Q: What does PBEsol give for RbSmO2 (space group No. 166) (under uniaxial strain of -1.5% in the [0001] direction)?
A: The mean transverse strain is 0.274 %.

Q: What does r2SCAN give for Sr2InPuO6 (space group No. 14)?
A: The nearest neighbours (Pu–O) is 2.13 Å, the nearest neighbours (In–O) is 2.17 Å and the nearest neighbours (Sr–O) is 2.51 Å.

Q: What does HSE06+SOC give for Ag2BeSnSe4 (space group No. 121)?
A: The undoped Seebeck coefficient with scattering by density of states (600 K) is -541 μV/K and the undoped Seebeck coefficient with scattering by density of states (900 K) is -359 μV/K.

Q: What does r2SCAN+rVV10 give for a Pnma BaBr2(100)/Pca21 ZrO2(100) junction?
A: The work of separation is 0.633 J/m², the shortest distance across is 2.73 Å and the interface dipole is 0.410 eV.

Task: estimate the r2SCAN result for Ag2AsS3 (space group No. 44).
Answer: volume 22.3 Å³/atom

Q: What does r2SCAN give for ScGa2Al6 (space group No. 12)?
A: The field gradient Vzz (Sc) is -1.35 ×10²¹ V/m², the field gradient's asymmetry (Sc) is 0.06, the quadrupole coupling size (Sc) is 7.20 MHz, the highest NQR line (Sc) is 1.54 MHz, the field gradient Vzz (Ga) is 5.45 ×10²¹ V/m² and the field gradient's asymmetry (Ga) is 0.09.

Q: What does r2SCAN+rVV10 with HSE06 band edges give for the P63/mmc Cd(0001)/Fm-3m PoO2(111) interface (remark: this method failed a lab check: a barrier's change between two metals on one substrate)?
A: The hole barrier is 2.68 eV.

Q: What does r2SCAN give for LaRuSbO (space group P4/nmm)?
A: The mean Bader basin volume (La) is 20.1 Å³, the mean Bader basin volume (Ru) is 20.2 Å³, the mean Bader basin volume (Sb) is 26.7 Å³ and the mean Bader basin volume (O) is 13.8 Å³.

Task: estimate the r2SCAN result for AuSi (space group No. 71) (remark: without LO-TO splitting).
Answer: top optical phonon 416 cm-1

Task: estimate the PET-OMAD-S+D3(BJ) (machine-learned potential) result for ordered Cd0.4Hg0.6Se0.4Te0.2S0.4 (space group No. 6).
Answer: volume 27.2 Å³/atom

Q: What does rVV10 give for CdGe2As2 (space group No. 166)?
A: The energy of formation is 0.04 eV/atom.

Q: What does HSE06 give for an As-on-Al antisite defect (AsAl) in CuAu-I Ga0.5Al0.5As?
A: The transition level above valence band (+2/+1) is 0.64 eV, the transition level below conduction band (+2/+1) is 1.20 eV, the transition level above valence band (+1/0) is 1.05 eV and the transition level below conduction band (+1/0) is 0.79 eV.